Simulation summary

[SevenNet-0 (machine-learned potential)] Cs4RbCuO2Te [#123]: unit-cell volume = 339.1 Å³, number of formula units Z = 1
[PET-OMat-S (machine-learned potential)] Mn6IrPtN2 [P4/mmm]: cell volume (10 atoms) = 117.7 Å³
[GGA-PBEsol] gallium indium arsenide (GaIn2As3) [#156]: unit cell volume (Z = 1) = 158.3 Å³
[r2SCAN meta-GGA] La-Y-Sn compound La2Y3Sn4 [#14]: volume of the unit cell (18 atoms) = 542.7 Å³
[r2SCAN meta-GGA] BaHf(AsO4)2 [C2/m]: volume of the unit cell (24 atoms) = 381.4 Å³
[SevenNet-0 (machine-learned potential)] Sc2GeSe4 [#227]: cell volume V = 1488 Å³, number of formula units Z = 8
[r2SCAN meta-GGA] zirconium titanium lead nitride (Zr3TiPb2N2) [#156]: volume of the unit cell = 138.2 Å³, number of formula units Z = 1
[SevenNet-0 (machine-learned potential)] cadmium mercury selenide (Cd3HgSe4) [#221]: cell volume V = 193.2 Å³, number of atoms in the cell = 8
[GGA-PBEsol] V-W compound VW2 [#164]: conventional cell volume = 44.33 Å³, number of atoms in the cell = 3
[GGA-PBE] beta-Sn3N4 [P63/m]: unit cell volume (14 atoms) = 240.3 Å³, volume per atom = 17.17 Å³
[GGA-PBEsol] GePbS4 [#82]: unit cell volume (12 atoms) = 313.8 Å³
[r2SCAN meta-GGA] hafnium zirconium niobium selenide (HfZr2NbSe8) [#139]: cell volume V = 553.2 Å³, number of formula units Z = 2
[GGA-PBEsol] B4N2PSb [#8]: unit cell volume = 180.3 Å³, number of formula units Z = 2
[PET-OMat-S (machine-learned potential)] Li-Al compound Li2Al [#63]: cell volume V = 195.7 Å³, number of formula units Z = 4, volume per atom = 16.31 Å³
[r2SCAN+SOC] HfVCS [#187]: cell volume (8 atoms) = 104.4 Å³
[MS-B86bl] scandium antimonide (ScSb2) [#140]: volume of the conventional unit cell = 297.7 Å³, number of formula units Z = 4, volume per atom = 24.81 Å³
[vdW-DF] TiMoWNiGe8 [#6]: unit cell volume (Z = 1) = 210.2 Å³
[DFT-LDA] A15 Mo3Pt [#223]: volume of the conventional unit cell = 120.3 Å³, number of formula units Z = 2
[GGA-PBEsol] Zn4SeS2Te [#38]: unit cell volume (16 atoms) = 353.3 Å³
[r2SCAN meta-GGA] Pa-Fe-Co compound Pa2Fe3Co [#166]: conventional cell volume (hexagonal axes) = 274.5 Å³, number of atoms in the cell = 18
[r2SCAN meta-GGA] V-Mn-Pd compound VMn2Pd6 [#69]: unit-cell volume (36 atoms) = 529.2 Å³
[r2SCAN meta-GGA] Rh-Pt-Sn compound Rh4Pt3Sn [#12]: volume of the unit cell = 240.0 Å³, number of atoms in the cell = 16
[r2SCAN meta-GGA] Ni-Cu-Al compound NiCu4Al8 [#166]: volume of the unit cell (hexagonal axes, 39 atoms) = 571.0 Å³
[r2SCAN meta-GGA] Ti4GaSiC2 [P-6m2]: unit-cell volume = 105.8 Å³, number of atoms in the cell = 8
[r2SCAN+rVV10] Sb4Te3 [#166]: cell volume V (hexagonal axes, Z = 3) = 676.0 Å³
[PET-OMat-S (machine-learned potential)] Co-Fe-Ni compound Co2Fe2Ni [#107]: cell volume = 112.0 Å³, number of formula units Z = 2
[HSE06+D3] AuI [P3221]: cell volume V = 185.3 Å³, number of atoms in the cell = 6
[r2SCAN meta-GGA] platinum gallium silicide (PtGaSi) [#129]: conventional cell volume = 99.80 Å³, number of atoms in the cell = 6, volume per atom = 16.63 Å³
[SevenNet-l3i5 (machine-learned potential)] RbAsF6 [R-3]: volume of the conventional unit cell (hexagonal axes) = 398.7 Å³, number of atoms in the cell = 24
[r2SCAN meta-GGA] RbHB2P2O9 [#14]: volume of the conventional unit cell = 723.0 Å³, number of formula units Z = 4, volume per atom = 12.05 Å³
[HISS] In6P3AsSb2 [#156]: volume of the unit cell = 341.3 Å³, number of formula units Z = 1, volume per atom = 28.44 Å³
[r2SCAN meta-GGA] zinc tin sulfide (Zn2SnS4) [#82]: unit cell volume (14 atoms) = 313.5 Å³